Simulation summary

At the HSE06 + spin-orbit coupling level, Si0.5625Ge0.4375/Si0.90625Sn0.09375 on Si0.75Ge0.25(110) shows a computed E_g(first layer) of 0.911 eV.

According to HSE06 + spin-orbit coupling, the In0.25Al0.4375Ga0.3125N–Al0.6875In0.3125N heterointerface (substrate: ZnO(10−10)) has a computed E_g(first layer) of 2.941 eV and a computed E_g(second layer) of 2.990 eV.